DFT results

MgBeGe2AsP3 (space group P1) by r2SCAN → unit-cell volume (Z = 1) 162.4 Å³
cubic CsGaO2 (space group Fd-3m, no. 227) by LDA → unit-cell volume (32 atoms) 604.8 Å³, volume per atom 18.90 Å³
monoclinic Cs2Tl3I4Br (space group C2/m, no. 12) by PET-MAD-S 1.6+D3(BJ) (machine-learned potential) → unit-cell volume 924.2 Å³, number of formula units Z 2, volume per atom 46.21 Å³
monoclinic PdSb2S6 (space group C2/m, no. 12) by rev-vdW-DF2 → unit-cell volume 388.5 Å³, number of atoms in the cell 18, volume per atom 21.59 Å³
C21H17AsO (space group P21) by r2SCAN+rVV10 → unit-cell volume 790.4 Å³, number of atoms in the cell 80
monoclinic C10H16N6O6 (space group P2_1/c, no. 14) by r2SCAN+rVV10 → unit-cell volume (76 atoms) 655.9 Å³
IrBiSe (space group P213) by PET-MAD-S 1.6 (machine-learned potential) → unit-cell volume (12 atoms) 256.0 Å³
monoclinic HgAlGaSe2 (space group C2/m, no. 12) by r2SCAN → unit-cell volume 557.9 Å³, number of atoms in the cell 20
orthorhombic BaLuAgSe3 (space group Cmcm, no. 63) by WC → unit-cell volume 614.8 Å³, number of formula units Z 4
tetragonal ScZr2ZnN (space group P4/mmm, no. 123) by SG4 → unit-cell volume (5 atoms) 84.06 Å³
tetragonal TiTaWCo9 (space group P4mm, no. 99) by EAM (force field) → unit-cell volume (12 atoms) 149.0 Å³
Na4ZnAsP (space group R3m) by PBEsol+U → unit-cell volume (hexagonal axes) 536.4 Å³, number of atoms in the cell 21